First-principles data

BaGa2Sn6 (P4/mmm) was studied in r²SCAN, where its formation energy equals -0.1 eV per atom. Na2CoCl4 (Pnma, orthorhombic) was studied in r2SCAN+U, where its net magnetic moment equals 0.0 μB per atom. LaRh4Bi12 (Im-3) was studied in r2SCAN+rVV10, where its interband ε2 (0.5 eV) equals 52, its interband ε2 (0.75 eV) equals 31, its interband ε2 (1 eV) equals 42, its interband ε2 (1.25 eV) equals 48, its interband ε2 (1.5 eV) equals 37 and its interband ε2 (2 eV) equals 33. Within r²SCAN, AuZnSn2 (R3m) is found to have a states at Fermi level with spin-orbit coupling of 0.40 per eV per atom. CdZn5Se6 (R3) was studied in r²SCAN, where its mean electron effective mass equals 0.12 electron masses. Within r²SCAN, La2FeRhSi4 (Amm2) is found to have a formation energy of -0.8 eV per atom. Sr2CoWO6 (C2/m, monoclinic) was studied in r2SCAN+U, where its hole mass (at 27° from the normal to the ab plane) equals 3.1 m_e, its hole mass (along b) equals 4.1 m_e and its hole mass (at 7° from [10−1]) equals 22 m_e. Within r²SCAN, Na4Pu3HfS8 (R-3m, rhombohedral) is found to have a site moments (Pu) of 4.88 μB and a site moments (Hf) of 0.11 μB. Ba4Mg (I4/mmm, tetragonal) was studied in r²SCAN, where its field gradient's asymmetry (Mg) equals 0.00. Within r²SCAN, CaC2 (I4/mmm, tetragonal) is found to have an electron Frohlich coupling of 1.94, an electron polaron binding of 97 meV, an electron polaron mass of 0.68 m_e, a hole Frohlich coupling of 4.82, a hole polaron binding of 252 meV and a mean longitudinal polar phonon of 49 meV. Within LDA, CoPd3 (P4/mmm, tetragonal) (+2% biaxial (001) strain at constant perpendicular cell length) (remark: doubtful) is found to have an energy relative to the unstrained cell of 15.13 meV/atom. Within r²SCAN, Ni5PdSbTe2 (I4mm, tetragonal) is found to have a plasma frequency of 4.11 eV, a rms Fermi velocity of 4.68 ×10⁵ m/s, a resistivity times mean free path of 13.8 ×10⁻¹⁶ Ω m², a lowest plasma frequency of 1.56 eV, a highest plasma frequency of 4.91 eV and a resistivity times mean free path along best axis of 9.70 ×10⁻¹⁶ Ω m². Within r2SCAN+rVV10, a (132)-oriented Cd2ZnSe3 surface (Imm2, orthorhombic) (Se termination above Cd2ZnSe) is found to have a mean surface energy of 0.49 J/m² and a mean tensile surface stress averaged over directions of 0.3 N/m. Within r2SCAN+rVV10 shifted to the HSE06 gap, Rb2Th2S5 (Cmce, orthorhombic) is found to have a computed onset above band gap of 1.07 eV, an onset of direct absorption at 10 per μm of 3.43 eV, a direct absorption at 589 nm of 0.80 per μm and an efficiency of an ideal solar cell 0.5 μm thick by direct absorption of 11.8 %. Within HSE06+SOC, electrons in the conduction band of SrS3 (P-421m, tetragonal) is found to have a highest power factor over relaxation time (300 K) of 12 ×10¹⁰ W/(m K² s), a highest power factor over relaxation time (600 K) of 38 ×10¹⁰ W/(m K² s) and a highest power factor over relaxation time (900 K) of 63 ×10¹⁰ W/(m K² s). Zr3Cu (Cmcm) was studied in r²SCAN, where its width of hyperbolic range equals 0.00 eV and its mean interband ε2 from 800 to 2500 nm equals 50. Within PET-OMat-S (machine-learned potential), cubic Cs2NaAlF6 (Fm-3m, cubic) (+2% equibiaxial strain in (001)) is found to have a lowest optical phonon at the zone centre (negative if imaginary) of 74.93 cm⁻¹. Within PBEsol, Ta2GeB (P63/mmc, hexagonal) is found to have a lowest optical phonon at the zone centre (negative if imaginary) of 79.44 cm⁻¹, a resistivity from phonons at 300 K (in the basal plane) of 31.83 μΩ cm, a resistivity from phonons at 300 K (along c) of 11.67 μΩ cm, an electron-phonon coupling constant λ of 0.383 and an electrons' mean free path at 300 K of 6.657 nm. Within r²SCAN, a (120)-oriented Ga2SnO4 surface (Ama2, orthorhombic) (half a layer of O termination above O and Ga) is found to have a surface energy of 1.0 J/m². Within r²SCAN, a (10-10)-oriented YRu3B2 surface (P6/mmm, hexagonal) (YRu termination above B) is found to have a work function of 3.9 eV. LiPtGa2 (Fm-3m) was studied in PBEsol, where its formation energy equals -0.6 eV per atom. LaYInAl (P4mm, tetragonal) was studied in r²SCAN, where its interband ε2 (3 eV) equals 11 and its interband ε2 (5 eV) equals 4.4. Hf3SSeTe4 (P3m1, trigonal) (+1.6% equibiaxial strain in (0001)) was studied in rev-vdW-DF2, where its volume equals 28 Å³ per atom. Within r2SCAN+rVV10, RbYMnSe3 (Cmcm, orthorhombic) is found to have a mean Bader charge (Rb) of 0.82 e, a mean Bader charge (Y) of 1.95 e, a mean Bader charge (Mn) of 1.02 e and a mean Bader charge (Se) of -1.26 e. Within LDA, RbHgBiCl6 (P312, trigonal) (remark: doubtful) is found to have a hole mass (harmonic mean over directions) of 5.954 m_e. Within r²SCAN, AlBO3 (Cc) is found to have a shear modulus of 37 GPa and a Young's modulus of 89 GPa. Electrons in the conduction band of monoclinic SiAs was studied in HSE06+SOC, where its highest power factor over relaxation time (300 K) equals 25 ×10¹⁰ W/(m K² s), its highest power factor over relaxation time (600 K) equals 70 ×10¹⁰ W/(m K² s) and its highest power factor over relaxation time (900 K) equals 110 ×10¹⁰ W/(m K² s). Within HISS, cubic LaAlO3 (Pm-3m, cubic) is found to have a mean electron effective mass of 0.44 electron masses. Within r2SCAN+rVV10, P21/c lanthanum oxyorthosilicate (100) with a Fd-3m calcium pyrotantalate (100) overlayer is found to have a work of separation of 1.64 J/m², a shortest distance across of 1.97 Å and an interface dipole of 1.24 eV. CrBe2 (P63/mmc, hexagonal) was studied in r²SCAN, where its energy above hull equals 12 meV/atom, its cohesive energy equals 3.96 eV/atom and its density equals 4.09 g/cm³. In experiments on CrBe2 (P63/mmc), the density is 4.245 g/cm³ (X-ray density). Within r2SCAN+rVV10 and r2SCAN, LaMg3Sb3 (R-3, rhombohedral) is found to have an electron Frohlich coupling of 0.812, an electron polaron binding of 19 meV, a hole Frohlich coupling of 0.581, a hole polaron binding of 14 meV, a hole polaron mass of 0.35 m_e and a mean longitudinal polar phonon of 23 meV. Within r2SCAN with HSE06 band edges, a Li atom occupying a Sr lattice site in ordered Sr0.2Ca0.8O (C2/m, monoclinic) (remark: further charges may be stable) is found to have an emission width at 300 K (electron capture at charge 0) of 0.59 eV.